DFT results

orthorhombic Au5 Ca6 Pd1 in Cmmm by r²SCAN -> nearest-neighbour Ca–Au distance 3.06 Å, nearest-neighbour Ca–Pd distance 3.09 Å
W2B in I4/mcm by HSEsol -> density of states N(E) averaged over approximately EF ± 0.4 eV 0.415 states/eV per atom
orthorhombic Ga1 Sb1 Se1 in Pnma, carriers: holes by a thermal average over PBEsol's bands (fitted to HSE06's, with spin-orbit coupling) -> hole conductivity effective mass (HSE06 bands) 0.432 mₑ
rhombohedral Cr1 Fe1 O3 in R-3 by r2SCAN+U -> volume magnetization μ0M 0.47 T